BeGaAlSe4 (I-4); DD-r2SCANH; computed band gap E$_{g}$ 3.3 eV
Th3P4-type Nd$_{3}$Te$_{4}$; r2SCAN+rVV10 (remark: 4f levels left out); computed band gap E$_{g}$ 0.0 eV
In-Bi compound InBi (P4/nmm); rev-vdW-DF2; computed band gap E$_{g}$ 0.0 eV
lead iron bismuth oxide Pb$_{2}$FeBiO$_{6}$ (Fm$\bar{3}$m), using the Ba$_{2}$FeBiO$_{6}$ cell parameters; LAK; computed band gap E$_{g}$ 0.0 eV
CsMnS3 (P-1); HSE06; computed band gap E$_{g}$ 0.0 eV
francium palladium bromide Fr$_{2}$PdBr$_{5}$ (P4/mmm); r2SCAN+rVV10; computed band gap E$_{g}$ 0.1 eV
NaLaZrO4 (P4/nmm); DD-PBE0; computed band gap E$_{g}$ 5.8 eV
N1 Nb1 O2 Pb1 (I4cm); HSE06; computed band gap E$_{g}$ 2.0 eV
La-Ni-Al compound La$_{2}$Ni$_{3}$Al$_{5}$ (Cmc2$_{1}$); r2SCAN; computed band gap E$_{g}$ 0.0 eV
CrOCl (Pmmn); LDA; computed band gap E$_{g}$ 1.0 eV [measured: band gap = 2.8 eV (bulk)]
Cr-Mn-Ga compound CrMnGa (I4mm); HSE06; computed band gap E$_{g}$ 0.0 eV
CuAl$_{x}$Ga$_{1-x}$S$_{2}$ (x = 0.625) (I$\bar{4}$2d), random alloy; HSE06; computed band gap E$_{g}$ 2.7 eV
hexagonal Mg2Ni (P6222), +0.75% shear strain between [11-20] and [1-100]; r2SCAN; computed band gap E$_{g}$ 0.0 eV
NiTi (Pnma), (010) surface, 4.1 Å film; r2SCAN; computed band gap E$_{g}$ 0.0 eV [measured: bulk NiTi (phase not stated): band gap = 0 eV (metallic, no gap)]
CdZrI6 (P-31m); r2SCAN+rVV10; computed band gap E$_{g}$ 1.8 eV
Pd-In compound Pd$_{7}$In (I4/mmm); MS-B86bl; computed band gap E$_{g}$ 0.0 eV